DFT results

## CsBeP (P4/nmm)
DFT (r2SCAN) results
crystal density: 3.860 g/cm³
nearest-neighbor distance averaged over all atoms: 2.649 Å
unit-cell parameter a: 3.921 Å
lattice constant c: 9.674 Å
mean bond length between the Be site and its 4 nearest neighbours: 2.291 Å

## KLa(SO4)2·H2O (P3_221)
DFT (r2SCAN) results
3p-projected electron count per K site in the occupied bands: 6.0
VBM-referenced center of mass of the occupied K 3p partial DOS: -10.24 eV
5d-projected electron count per La site in the occupied bands: 1.0
VBM-referenced center of mass of the occupied La 5d partial DOS: -3.68 eV
4f-projected electron count per La site in the occupied bands: 0.2
VBM-referenced center of mass of the occupied La 4f partial DOS: -2.20 eV

## V2CSb (R-3m)
DFT (r2SCAN) results
DOS at EF with SOC: 0.37 per eV per atom

## Ba6Au2AsI3 (C2/m)
r²SCAN+rVV10 results
E above hull: 43 meV atom⁻¹
E_coh: 3.71 eV/atom
crystal density: 5.63 g/cm³
formation energy with SOC: -1.343 eV/atom

## SrCa2LaNi (P4/mmm)
PBEsol+DMFT results
max. long-lived d moment (PM state): 0.025 μB
largest unscreened (instantaneous) d-shell local moment: 0.922 μB
mass enhancement m*/m: 1.023

## BaZnS2 (Pnma), CB electrons
HSE06 with spin–orbit coupling results
thermoelectric power at 300 K and a carrier density of 1e+18 cm⁻³: -395 uV/K
thermoelectric power at 300 K and a carrier density of 1e+19 cm⁻³: -206 uV/K
thermoelectric power at 300 K and a carrier density of 1e+20 cm⁻³: -66 uV/K

## K2Hg(TeO3)2(010) surface (P-1)
DFT (r2SCAN) results
specific surface energy: 0.1 J m-2

## Ba2DyNbO6 (Fm-3m)
hybrid DFT (HSE06) results
remark: 4f levels left out
calculated electronic band gap: 4.5 eV

## MgTiRuRh (F-43m), 99Ru Mössbauer spectrum
DFT (r2SCAN) results
Ru Mössbauer shift δ (w.r.t. Ru metal): -0.22 mm/s
nuclear quadrupole coupling constant of ruthenium: 0.00 mm/s

## ReGe2 (C2/m)
DFT (r2SCAN) results
single-crystal elastic constant C11: 400 GPa
single-crystal elastic constant C12: 106 GPa
single-crystal elastic constant C13: 93.6 GPa
single-crystal elastic constant C22: 220 GPa
single-crystal elastic constant C23: 127 GPa
single-crystal elastic constant C33: 301 GPa

## YZrRu2(111) surface (P4/mmm)
DFT (r2SCAN) results
WF: 3.5 eV

## VO2F (P1)
r²SCAN with spin–orbit coupling results
spin-orbit-induced spin splitting in the valence band: 0.00 meV
spin splitting of the conduction band: 6 meV
coefficient α of the linear-in-k spin splitting in the conduction band: 0.05 eV Å

## YZr3Al8 (R3m)
DFT (r2SCAN) results
relative change in magnetic moment per unit volumetric strain, (dM/M)/(dV/V): 10.3
bulk modulus (K): 110 GPa

## TaFeAl (Imma)
DFT (r2SCAN) results
calculated electronic band gap: 0.0 eV

## Sr2PdSi (Amm2)
DFT (r2SCAN) results
unscreened Drude plasma energy: 2.97 eV
lowest principal unscreened plasma frequency: 1.44 eV
first (lowest) plasmon energy: 7.05 eV
localised surface plasmon Q factor (−ε1/ε2) for 633 nm light: 0.06
solar absorptance of an opaque sample: 53 %
fraction of daylight transmitted by a 10-nm-thick film: 45 %

## Ir2PdAl3 (P4/mmm)
DFT (r2SCAN) results
ε″ (interband, 3 eV): 8.6
ε″ (interband, 5 eV): 6.9

## TlTbS2 (R-3m)
r²SCAN and r²SCAN+rVV10 results
static relative permittivity: 22

## Ti3GeO8 (C222), titanium monovacancy (VTi), Wyckoff site 4k, x = 0.25, y = 0.25, z = 0.75
r²SCAN with HSE06 band edges results
number of unpaired electrons per defect of charge +2: 0.00
number of unpaired electrons per defect of charge +1: 1
number of unpaired electrons per defect of charge 0: 2
number of unpaired electrons per defect of charge -4: 0.00

## Ca6Ag5Zn (Cmmm)
DFT (r2SCAN) results
N(EF): 0.78 per eV per atom

## B6O(0001) (R-3m)/InNbO4(010) (P2/c) interface
r²SCAN+rVV10 results
W_sep: 3.33 J m-2
shortest film–substrate distance: 1.41 Å
dipole-induced potential shift at the interface: 1.15 eV

## AgAlSiO4 (I-4), at 300 K
DFT (r2SCAN) results
lattice thermal conductivity (κl) along [100]: 4.2 W/mK
lattice thermal conductivity along the b axis: 4.2 W/mK
LTC along the c-axis: 3.7 W/mK

## AuAsO3 (Pnna)
DFT (r2SCAN) results
mean atomic volume: 20 Å^3/atom

## Mg3Zn2 (Immm)
PET-OMat-S (machine-learned potential) results
formation energy: -0.1 eV/atom

## o-HfO2 (Pca2_1), boron on the hafnium site (BHf)
r²SCAN with HSE06 band edges results
triple donor level (3+/2+) above Ev: 0.57 eV
triple donor level (3+/2+) below Ec: 5.51 eV
double donor level (2+/1+) above Ev: 0.67 eV
double donor level (2+/1+) below Ec: 5.41 eV
acceptor level (0/1−) above Ev: 1.18 eV
acceptor level (0/1−) below Ec: 4.90 eV